Ag2CdGeS4 (I-42m) by AM05 -> cell volume 361.4 Å³, number of formula units Z 2
L11 PtPd by HISS -> volume of the conventional unit cell (hexagonal axes, Z = 3) 89.11 Å³
Cd2Hg3STe4 (Cm, monoclinic) by HSE06 -> conventional cell volume 664.6 Å³, number of formula units Z 2
Ti5NbN6 (P-3m1, trigonal) by MACE-MPA-0 (machine-learned potential) -> volume of the conventional unit cell (Z = 1) 117.0 Å³, volume per atom 9.747 Å³
VCrC2 (R-3m, rhombohedral) by r2SCAN -> conventional cell volume (hexagonal axes) 106.6 Å³, number of atoms in the cell 12
Cd2ZnBe7Te10 (P-4m2, tetragonal) by r2SCAN+rVV10 -> volume of the unit cell (20 atoms) 505.2 Å³, volume per atom 25.26 Å³
MgPtZn (Imma) by PBEsol -> unit cell volume (12 atoms) 191.2 Å³
ZrTaMo4 (Cmmm, orthorhombic) by PBEsol -> cell volume V 198.0 Å³, number of formula units Z 2
Ti2ZnAl3 (P6_3/mmc, hexagonal) by r2SCAN -> volume of the unit cell 185.4 Å³, number of formula units Z 2
Rb4Ge(P2S6)2 (C2/c) by r2SCANh -> cell volume 2389 Å³, number of atoms in the cell 84, volume per atom 28.44 Å³
CoPd7 (Fm-3m, cubic) by HSE12 -> unit cell volume 473.1 Å³, number of formula units Z 4
LaMnO3 (C2/c, monoclinic) by r2SCAN+U+rVV10 -> conventional cell volume (20 atoms) 239.4 Å³, volume per atom 11.97 Å³
LaZrSbO6 (P312, trigonal) by r2SCAN -> conventional cell volume (9 atoms) 130.8 Å³, volume per atom 14.53 Å³
RuSi (Cmcm, orthorhombic) by r2SCAN+rVV10 -> unit cell volume (8 atoms) 104.0 Å³, volume per atom 13.00 Å³
Zn3STe2 (P-3m1) by r2SCAN -> unit cell volume 125.9 Å³, number of formula units Z 1, volume per atom 20.98 Å³
HfTiCr4 (P-3m1, trigonal) by PBE -> unit cell volume 169.7 Å³, number of formula units Z 2
LaPdCuP2 (I-4m2) by r2SCAN -> volume of the unit cell 171.1 Å³, number of atoms in the cell 10, volume per atom 17.11 Å³
NiBO3 (R-3c, rhombohedral) by r2SCAN+rVV10 -> unit cell volume (hexagonal axes) 244.8 Å³, number of atoms in the cell 30, volume per atom 8.160 Å³
ordered Ga0.5Al0.5As (P3m1, trigonal) by PET-OMat-S (machine-learned potential) -> cell volume V (4 atoms) 94.68 Å³
Li2Te (P4/nmm, tetragonal) by PBEsol -> unit cell volume (6 atoms) 124.4 Å³
La3SO3 (R-3, rhombohedral) by PBEsol -> unit-cell volume (hexagonal axes, 42 atoms) 856.6 Å³
Zn3Sb2 (Pn-3m, cubic) by PBEsol -> cell volume (10 atoms) 243.3 Å³
PbGe (F-43m, cubic) by PET-OMat-S (machine-learned potential) -> unit cell volume (8 atoms) 268.2 Å³
Mg2S5 (Pc, monoclinic) by r2SCAN -> unit cell volume (14 atoms) 273.3 Å³